First-principles data

When Zr0.51Y0.49 glass is calculated with r²SCAN (remark: a learned potential made the glass; some cells are partly ordered; this method failed its lab check), the κ_total(100 K) is 1.60 W/mK, the κ_total(150 K) is 2.23 W/mK, the κ_total(200 K) is 2.84 W/mK, the κ_total(250 K) is 3.45 W/mK, the κ_total(400 K) is 5.31 W/mK and the κ_total(500 K) is 6.59 W/mK.
We ran r²SCAN on ScNi2Al3 (space group P6/mmm) and found that its bulk modulus B0 is 130 GPa.
When Ag5SbSe4 (space group Cmc21) is calculated with r²SCAN, the shortest Ag–Se bond length is 2.59 angstrom and the shortest Sb–Se bond length is 2.59 angstrom.
When Zn2PtO4 (space group P1, No. 1) is calculated with r²SCAN, the cell volume per atom is 11.2 Å^3/atom.
We ran r²SCAN on ScRu2Al2 (space group P4/mbm, No. 127) and found that its 450 nm reflectance is 45 %, its 550 nm reflectance is 58 %, its 633 nm reflectance is 58 % and its 650 nm reflectance is 58 %.
We ran GGA-PBEsol on VAgAl (space group P4/nmm, No. 129) and found that its modulus of rigidity is 67 GPa and its Young's modulus is 173 GPa.
We ran GGA-PBEsol on VNi2Al3 (space group P4/mmm) and found that its density of states N(E) averaged over approximately EF ± 0.4 eV is 0.517 states/eV per atom.
When BaSrBiSbO6 (space group R3, No. 146) is calculated with r²SCAN, the per-atom electron population of the occupied Sb(5s) states is 0.7, the occupied Sb 5s band center relative to the valence band maximum is -8.28 eV, the per-atom electron population of the occupied Sb(5p) states is 1.1, the occupied Sb 5p band center relative to the valence band maximum is -4.93 eV, the per-atom electron population of the occupied O(2p) states is 5.2 and the occupied O 2p band center relative to the valence band maximum is -2.66 eV.
When Ta7Ir6B8 (space group P6/m) is calculated with r²SCAN, the real dielectric function ε1(633 nm) is 0.09 and the imaginary part of the dielectric constant at a wavelength of 633 nm is 27.
We ran r²SCAN on Y2Ni6Ga (space group C2/m, No. 12) and found that its per-atom electron population of the occupied Y(4d) states is 2.3, its normalized first moment of the occupied Y 4d projected density of states about EF is -2.61 eV, its per-atom electron population of the occupied Ni(3d) states is 8.9, its normalized first moment of the occupied Ni 3d projected density of states about EF is -1.85 eV, its per-atom electron population of the occupied Ga(4s) states is 1.2 and its normalized first moment of the occupied Ga 4s projected density of states about EF is -7.43 eV.
When N_O–Ti_Zr in baddeleyite (zirconia) is calculated with HSE (remark: N_O–Ti_Zr(+7) may not be converged; N_O–Ti_Zr(+5) may not be converged), the (7+/5+) defect level above the top of the valence band is 0.34 eV and the (7+/5+) defect level below the bottom of the conduction band is 4.87 eV.
When a film of cubic LaPt2(111) on cubic K2Se(111) is calculated with r2SCAN+rVV10 (remark: this method failed a lab check: work of separation), the work of separation W_sep is 0.921 J m-2.